Computed values

Formula  Method  Step-descent barrier [eV]  log₁₀ of the island density N in cm⁻²  Fraction of the seed layer still exposed at 1 ML [%]  Fraction of atoms that exchange places with seed atoms [%]
Ag grown on Pd(100) at 250 K with a deposition rate of 0.2 ML/s  VASP (PBE)  0.469  13.07  22.1  0.0